At the PET-OMAD-S (machine-learned potential) level, orthorhombic B2CY (Pbam, #55) shows a volume of the conventional unit cell (Z = 4) of 168.1 Å³.
At the DFT (PBEsol) level, cubic C8NbW7 (Fm-3m, #225) shows a unit cell volume (Z = 4) of 662.0 Å³.
At the r2SCAN+rVV10 level, orthorhombic sodium ditungstate (Na2W2O7) (Cmc21, #36) shows a cell volume V (44 atoms) of 543.0 Å³.
At the r2SCAN meta-GGA level, orthorhombic Ga2MnPt4 (Ibam, #72) shows a cell volume (Z = 4) of 425.6 Å³ and a volume per atom of 15.20 Å³.